Calculated properties

compound & symmetry & functional & result \\
\hline
monoclinic C$_5$H$_3$ClN$_6$Pd & C2/c & r2SCAN+rVV10 & average Pd Bader charge 0.85 e; average C Bader charge 0.68 e; average N Bader charge -0.69 e; average H Bader charge 0.13 e; average Cl Bader charge -0.54 e \\
hexagonal Nb$_2$Mn$_3$Ir & P6$_3$/mmc & DFT (r2SCAN) & average Nb Bader charge 0.90 e; average Mn Bader charge 0.03 e; average Ir Bader charge -1.88 e \\
monoclinic CaV$_2$O$_6$ & C2/m & DFT (r2SCAN) & average Ca Bader charge 1.66 e; average V Bader charge 2.31 e; average O Bader charge -1.05 e \\
rhombohedral TaRu$_3$ & R$\bar{3}$m & DFT (r2SCAN) & average Ta Bader charge 1.40 e; average Ru Bader charge -0.47 e \\
Ta5Ru6In & P2/m & DFT (r2SCAN) & average Ta Bader charge 1.26 e; average Ru Bader charge -1.11 e; average In Bader charge 0.38 e \\
cubic ZrRu$_3$B & Pm$\bar{3}$m & DFT (r2SCAN) & average Zr Bader charge 1.76 e; average Ru Bader charge -0.49 e; average B Bader charge -0.28 e \\
rhombohedral FeRh$_2$Pd & R$\bar{3}$m & DFT (r2SCAN) & average Fe Bader charge 0.59 e; average Rh Bader charge -0.26 e; average Pd Bader charge -0.07 e \\
rhombohedral GaNb$_4$Te$_8$ & R3m & r2SCAN+rVV10 & average Ga Bader charge 0.66 e; average Nb Bader charge 1.14 e; average Te Bader charge -0.65 e \\
tetragonal Ca$_4$GeSb & P4/mmm & DFT (r2SCAN) & average Ca Bader charge 1.32 e; average Ge Bader charge -2.89 e; average Sb Bader charge -2.38 e \\
CuPd2Te4 & C2/m & DFT (r2SCAN) & average Cu Bader charge 0.28 e; average Pd Bader charge -0.15 e; average Te Bader charge 0.00 e \\
rhombohedral BaPb$_2$As$_2$ & R$\bar{3}$m & r2SCAN+rVV10 & average Ba Bader charge 1.29 e; average Pb Bader charge 0.47 e; average As Bader charge -1.11 e \\
tetragonal ordered Mg$_{0.8}$Zn$_{0.2}$Au & P4/mmm & DFT (r2SCAN) & average Mg Bader charge 1.62 e; average Au Bader charge -1.41 e; average Zn Bader charge 0.56 e \\
orthorhombic YZr$_2$Pb & Cmcm & DFT (r2SCAN) & average Y Bader charge 1.59 e; average Zr Bader charge 0.27 e; average Pb Bader charge -2.08 e \\
monoclinic LiYb$_2$OsO$_6$ & P2$_1$/c & DFT (r2SCAN) & average Li Bader charge 0.90 e; average Yb Bader charge 2.11 e; average Os Bader charge 2.32 e; average O Bader charge -1.24 e \\
Ba5NbN5 & Pbcm & DFT (r2SCAN) & average Ba Bader charge 1.32 e; average Nb Bader charge 2.16 e; average N Bader charge -1.75 e \\
orthorhombic Ag$_4$Au$_3$ & Immm & DFT (r2SCAN) & average Ag Bader charge 0.18 e; average Au Bader charge -0.24 e \\
tetragonal ordered Zr$_{0.5}$Ti$_{1.5}$Cu & P4mm & DFT (r2SCAN) & average Zr Bader charge 0.38 e; average Cu Bader charge -1.23 e \\
monoclinic C$_{14}$H$_8$ClCuN$_4$ & P2/c & r2SCAN+rVV10 & average Cu Bader charge 0.73 e; average C Bader charge 0.31 e; average N Bader charge -1.28 e; average H Bader charge 0.09 e; average Cl Bader charge -0.68 e \\
monoclinic Na$_3$AgZr$_2$Se$_6$ & C2/m & DFT (r2SCAN) & average Na Bader charge 0.86 e; average Ag Bader charge 0.42 e; average Zr Bader charge 2.10 e; average Se Bader charge -1.20 e \\
monoclinic Y$_7$Fe$_4$C$_9$ & C2/m & DFT (r2SCAN) & average Y Bader charge 1.73 e; average Fe Bader charge 0.12 e; average C Bader charge -1.40 e \\
orthorhombic BaS$_2$ & Immm & r2SCAN+rVV10 & average Ba Bader charge 1.51 e; average S Bader charge -0.75 e \\
tetragonal ordered Ni$_3$Sn$_{0.25}$Ge$_{0.75}$ & P4/mmm & DFT (r2SCAN) & average Ni Bader charge -0.10 e; average Sn Bader charge 0.60 e; average Ge Bader charge 0.22 e \\
trigonal RbHgIrF$_6$ & P312 & DFT (r2SCAN) & average Rb Bader charge 0.94 e; average Hg Bader charge 1.21 e; average Ir Bader charge 1.80 e; average F Bader charge -0.66 e \\
Tl3CoBr6 & Cmc21 & r2SCAN+U+rVV10 & average Tl Bader charge 0.75 e; average Co Bader charge 1.08 e; average Br Bader charge -0.56 e \\